ScZr2TaO (P4/mmm, no. 123) by DFT (r2SCAN) -> interband ε2 (3 eV) 12, interband ε2 (5 eV) 8.7
KLa3PdPtTe3 (P-3m1, no. 164) by r2SCAN+rVV10 -> bulk modulus 46 GPa
Cs3SnTe3 (C2/c, no. 15) by r2SCAN+rVV10 -> energy above hull 0.0 meV/atom, cohesive energy 2.97 eV/atom, density 4.67 g/cm³, formation energy with spin-orbit coupling -1.069 eV/atom; vs lab value: Cs3SnTe3 (monoclinic): density 4.695 g/cm³ (single crystal, 223 K, calculated from lattice parameters, X-ray)
Hf2NbSn (P4/mmm, no. 123) by rVV10 -> formation energy -0.21 eV per atom
InSI (indium sulfide iodide) (P21/c, no. 14) by r2SCAN+rVV10 -> band centre from the valence band top (filled shells, I 5p) -1.25 eV
YNi(SO4)(OH)3 (Pnma, no. 62) by r2SCAN+U and HSE06 -> static dielectric constant 8.2
BaSrSc4S4Se4 (C222, no. 21) by DFT (r2SCAN) -> hole mass (harmonic mean over directions) 1.638 m_e, highest zone-centre vibration of the computed cell 382.0 cm⁻¹
hcp rhenium (P63/mmc, no. 194) by DFT (r2SCAN) -> plasma energy 7.7 eV, root mean square Fermi speed 0.69 ×10⁶ m/s, states of both spins at Fermi level 0.70 per eV per atom, electron phonon coupling lambda 0.83, transport electron phonon coupling 0.80, phonon energy below which half of the transport coupling lies 15 meV; vs lab value: electron–phonon coupling constant 0.46 (by McMillan's formula)
TaMnCo2 (Fm-3m), (110) surface, 4.2 Å film by HISS -> calculated band gap 0.00 eV
Rb2AuI (P4/mmm, no. 123) by DFT (r2SCAN) -> lowest optical phonon at the zone centre (negative if imaginary) 36.25 cm⁻¹
TaAs2 (tantalum diarsenide) (C2/m, no. 12), positive charge carriers (holes) by r2SCAN + spin-orbit coupling (remark: The undoped crystal's own electrons and holes change the coefficient by 10 μV/K or more up to 10²⁰ per cm³ at 300 K, up to 10²⁰ at 600 K and up to 10²¹ at 900 K, and the second set's often at heavier doping and lower temperature too. Those values, of which some even have their sign reversed, hang on the overlap, and on giving electrons and holes the same relaxation time. r2SCAN can close a real gap. HSE06 gives these bands no gap) -> Seebeck coefficient at 300 K (doping 1e+18 per cm³) 2 μV/K, Seebeck coefficient at 300 K (doping 1e+19 per cm³) 4 μV/K, Seebeck coefficient at 300 K (doping 1e+20 per cm³) 20 μV/K, Seebeck coefficient at 300 K (doping 1e+21 per cm³) 30 μV/K
Cs2CeCl6 (cesium hexachlorocerate(IV)) (P-3m1, no. 164) by r2SCAN+rVV10 -> mean Bader charge (Cs) 0.88 e, mean Bader charge (Ce) 2.20 e, mean Bader charge (Cl) -0.66 e